First-principles data

At the PET-OMat-S (machine-learned potential) level, GaPdV (space group P63/mmc) (remark: not the ground state) shows a unit-cell volume (Z = 2) of 88.12 Å³.

According to MACE-MPA-0 (machine-learned potential), InBP2 (space group R3m) has a unit-cell volume (hexagonal axes, 12 atoms) of 219.2 Å³ and a volume per atom of 18.27 Å³.

At the PET-OMat-S (machine-learned potential) level, MoHfN2 (space group P312) shows a unit-cell volume (Z = 3) of 132.5 Å³ and a volume per atom of 11.04 Å³.

According to r²SCAN, In2Ga3As2Bi3 (space group Imm2) has a unit-cell volume (Z = 2) of 610.3 Å³ and a volume per atom of 30.52 Å³.

According to PBEsol, Nb4Ni (space group Fmmm) has a unit-cell volume of 321.3 Å³ and a number of formula units Z of 4.

According to r²SCAN, beta-LiAsSe2 has a unit-cell volume (16 atoms) of 364.0 Å³ and a volume per atom of 22.75 Å³.

According to PBE, PbTiSc (space group I4/mmm) has a unit-cell volume of 271.7 Å³ and a number of atoms in the cell of 12.

At the r²SCAN level, Fe2SrBaS6 (space group Fm-3m) (remark: doubtful) shows a unit-cell volume of 835.6 Å³ and a number of formula units Z of 4.

According to r²SCAN, Cu4In3LaO8 (space group R-3m) has a unit-cell volume (hexagonal axes) of 709.9 Å³ and a number of formula units Z of 3.

According to PBEsol, PbSiGe2 (space group P3m1) has a unit-cell volume of 313.1 Å³ and a number of atoms in the cell of 12.

At the LDA level, Sr4SSe3 (space group P4/mmm) shows a unit-cell volume (8 atoms) of 225.1 Å³.

At the r²SCAN level, Mn4TiZr (space group R3m) shows a unit-cell volume (hexagonal axes) of 277.9 Å³, a number of formula units Z of 3 and a volume per atom of 15.44 Å³.